Calculations on CuAu-ordered Ga0.5Al0.5N (+0.8% biaxial strain in the (001) plane) with PET-OMat-S (machine-learned potential) yield an energy relative to the unstrained structure of 1.212 meV/atom and a mean in-plane stress σ_∥ (positive = tensile) of 2.151 GPa.
Calculations on Li2Ra2AcN3 (P3m1) with rev-vdW-DF2 yield a formation enthalpy of -0.59 eV/atom.